## Br2GdI4Rb3 [No. 5]
r2SCAN+rVV10 results
unit cell volume (20 atoms): 964.6 Å³

## ordered In0.2Ga0.8P0.4As0.6 [No. 44]
OFR2 results
cell volume: 449.0 Å³
number of atoms in the cell: 20
volume per atom: 22.45 Å³

## AlNaO4Zr [No. 82]
TM results
unit cell volume (Z = 2): 224.9 Å³
volume per atom: 16.07 Å³

## F4Li3O2P [No. 40]
hybrid DFT (HSE06) results
conventional cell volume: 498.8 Å³
number of formula units Z: 4